First-principles data

formula & method & remark & high-frequency dielectric constant & relative permittivity εr (static) \\
\hline
amorphous As32Si25Te43 & r²SCAN+rVV10 & a learned potential made the glass & 11.3 & 15.4 \\
amorphous Hf₀.₇₂Sr₀.₂₈O₁.₇₂ & r²SCAN+rVV10 & a learned potential made the glass & 3.89 & 17.0 \\
a-HfO$_{2}$-La$_{2}$O$_{3}$ (molar ratio 78:22) & r²SCAN+rVV10 & a learned potential made the glass & 4.23 & 22.8 \\